DFT results

Cd5ZnS2Te4 in #156
functional: r2SCAN+SOC
volume: 31 Å³/atom